- MgTi3N4 (Pm-3m): r²SCAN volume 9.5 Å³ per atom
- Ni5 Ru1 Zn4 (P4/mmm): r²SCAN volume 11.7 Å³ per atom
- As3 O12 Sb1 Sr2 (P6_3/mcm): HSE06 volume 12.9 Å³ per atom
- N6 W1 Zr3 (Iba2): r²SCAN volume 12.7 Å³ per atom
- LaHS2 (P21/m): HISS volume 22.3 Å³ per atom
- Al1 Pt2 Sr2 (P2_1/c): r²SCAN volume 23.9 Å³ per atom
- C1 Ca1 V1 (P1): r²SCAN volume 20.9 Å³ per atom
- Mg1 S4 Sb1 Zn2 (I-42m): PBEsol volume 22.6 Å³ per atom
- KSe2I4 (P1): r2SCAN+rVV10 volume 40.2 Å³ per atom
- In1 O1 Sc2 (R-3m), at 3 GPa: PET-OMat-S (machine-learned potential) volume 16.6 Å³ per atom
- C1 Ge1 Si2 (R3m): PET-OMAD-S (machine-learned potential) volume 15.0 Å³ per atom
- S6 Se8 Zr7 (P-3): r2SCAN+rVV10 volume 24.7 Å³ per atom